Computed values

1. KMoO₂(AsO₄) (Pnma, no. 62), calculated at 300 K: DFT (r2SCAN) frequency below which phonons contribute 50% of κL 77 cm⁻¹, frequency below which phonons contribute 90% of κL 313 cm⁻¹
2. Y2Te3 (Fddd), at 600 K: r2SCAN+rVV10 frequency below which phonons contribute 50% of κL 30 cm⁻¹, frequency below which phonons contribute 90% of κL 83 cm⁻¹
3. CaHfSi₂O₇ (C2, no. 5), calculated at 300 K: DFT (r2SCAN) frequency below which phonons contribute 50% of κL 75 cm⁻¹, frequency below which phonons contribute 90% of κL 358 cm⁻¹
4. CuMnO₃ (P1̄, no. 2), calculated at 600 K: r2SCAN+U frequency below which phonons contribute 50% of κL 82 cm⁻¹, frequency below which phonons contribute 90% of κL 246 cm⁻¹
5. CaMg2N2 (P-3m1), at 300 K: DFT (r2SCAN) frequency below which phonons contribute 50% of κL 134 cm⁻¹, frequency below which phonons contribute 90% of κL 324 cm⁻¹
6. HfTiSi₂O₈ (I4̄m2, no. 119), calculated at 300 K: DFT (r2SCAN) frequency below which phonons contribute 50% of κL 93 cm⁻¹, frequency below which phonons contribute 90% of κL 258 cm⁻¹
7. RbPdF3 (Pm-3m), at 300 K: DFT (r2SCAN) frequency below which phonons contribute 50% of κL 82 cm⁻¹, frequency below which phonons contribute 90% of κL 237 cm⁻¹
8. Ta2S (Pbcm), at 300 K: DFT (r2SCAN) frequency below which phonons contribute 50% of κL 56 cm⁻¹, frequency below which phonons contribute 90% of κL 153 cm⁻¹
9. KHoBeF₆ (P2₁/m, no. 11), calculated at 300 K: DFT (r2SCAN) frequency below which phonons contribute 50% of κL 57 cm⁻¹, frequency below which phonons contribute 90% of κL 316 cm⁻¹
10. RbPrSe₂ (R3̄m, no. 166), calculated at 300 K: r2SCAN+rVV10 frequency below which phonons contribute 50% of κL 53 cm⁻¹, frequency below which phonons contribute 90% of κL 107 cm⁻¹
11. BiScTe₃ (R3m, no. 160), calculated at 300 K: r2SCAN+rVV10 frequency below which phonons contribute 50% of κL 31 cm⁻¹, frequency below which phonons contribute 90% of κL 73 cm⁻¹
12. BaCo₂V₂O₈ (I4₁/acd, no. 142), calculated at 300 K: r2SCAN+U frequency below which phonons contribute 50% of κL 50 cm⁻¹, frequency below which phonons contribute 90% of κL 187 cm⁻¹
13. CoGaCrO₄ (P4₁22, no. 91), calculated at 600 K: r2SCAN+U frequency below which phonons contribute 50% of κL 68 cm⁻¹, frequency below which phonons contribute 90% of κL 128 cm⁻¹
14. AlOCl (Pmmn, no. 59), calculated at 300 K: r2SCAN+rVV10 frequency below which phonons contribute 50% of κL 73 cm⁻¹, frequency below which phonons contribute 90% of κL 278 cm⁻¹
15. TlCrP₂O₇ (P2₁/c, no. 14), calculated at 600 K: r2SCAN+U frequency below which phonons contribute 50% of κL 111 cm⁻¹, frequency below which phonons contribute 90% of κL 473 cm⁻¹
16. KLiMnO₂ (C2/m, no. 12), calculated at 300 K: r2SCAN+U frequency below which phonons contribute 50% of κL 71 cm⁻¹, frequency below which phonons contribute 90% of κL 221 cm⁻¹
17. Na3Y2ScSe6 (C2/m), at 600 K: r2SCAN+rVV10 frequency below which phonons contribute 50% of κL 63 cm⁻¹, frequency below which phonons contribute 90% of κL 123 cm⁻¹
18. Cu₃AsSe₂S₂ (C2, no. 5), calculated at 300 K: DFT (r2SCAN) frequency below which phonons contribute 50% of κL 31 cm⁻¹, frequency below which phonons contribute 90% of κL 73 cm⁻¹
19. FeIn₂Se₄ (I4̄2m, no. 121), calculated at 300 K: r2SCAN+rVV10 frequency below which phonons contribute 50% of κL 35 cm⁻¹, frequency below which phonons contribute 90% of κL 63 cm⁻¹
20. BaInP (Pnma, no. 62), calculated at 600 K: r2SCAN+rVV10 frequency below which phonons contribute 50% of κL 37 cm⁻¹, frequency below which phonons contribute 90% of κL 94 cm⁻¹
21. tetragonal ZnF₂, calculated at 300 K: DFT (r2SCAN) frequency below which phonons contribute 50% of κL 88 cm⁻¹, frequency below which phonons contribute 90% of κL 203 cm⁻¹
22. RhOF (Pmmn, no. 59), calculated at 600 K: r2SCAN+rVV10 frequency below which phonons contribute 50% of κL 125 cm⁻¹, frequency below which phonons contribute 90% of κL 231 cm⁻¹
23. Y2ScAlO6 (P21/c), at 600 K: DFT (r2SCAN) frequency below which phonons contribute 50% of κL 73 cm⁻¹, frequency below which phonons contribute 90% of κL 296 cm⁻¹
24. Ba₂LaCu₅S₆ (C2/m, no. 12), calculated at 300 K: DFT (r2SCAN) frequency below which phonons contribute 50% of κL 36 cm⁻¹, frequency below which phonons contribute 90% of κL 94 cm⁻¹
25. CaLa₂B₁₀O₁₉ (C2, no. 5), calculated at 300 K: DFT (r2SCAN) frequency below which phonons contribute 50% of κL 70 cm⁻¹, frequency below which phonons contribute 90% of κL 247 cm⁻¹
26. Y6Al2SiS14 (P3), at 600 K: DFT (r2SCAN) frequency below which phonons contribute 50% of κL 44 cm⁻¹, frequency below which phonons contribute 90% of κL 93 cm⁻¹
27. SbO₂F (Cc, no. 9), calculated at 300 K: DFT (r2SCAN) frequency below which phonons contribute 50% of κL 76 cm⁻¹, frequency below which phonons contribute 90% of κL 136 cm⁻¹
28. Eu₃(BO₃)₂ (C2/c, no. 15), calculated at 600 K: DFT (r2SCAN) frequency below which phonons contribute 50% of κL 45 cm⁻¹, frequency below which phonons contribute 90% of κL 126 cm⁻¹
29. BaTm₂Se₄ (Pnma, no. 62), calculated at 600 K: r2SCAN+rVV10 frequency below which phonons contribute 50% of κL 39 cm⁻¹, frequency below which phonons contribute 90% of κL 90 cm⁻¹
30. VFeRuAl (F4̄3m, no. 216), calculated at 600 K: DFT (r2SCAN) frequency below which phonons contribute 50% of κL 131 cm⁻¹, frequency below which phonons contribute 90% of κL 275 cm⁻¹
31. L12 TiPd₃, calculated at 300 K: DFT (r2SCAN) frequency below which phonons contribute 50% of κL 100 cm⁻¹, frequency below which phonons contribute 90% of κL 170 cm⁻¹
32. PbFCl-type CaHCl (P4/nmm), at 600 K: DFT (r2SCAN) frequency below which phonons contribute 50% of κL 117 cm⁻¹, frequency below which phonons contribute 90% of κL 193 cm⁻¹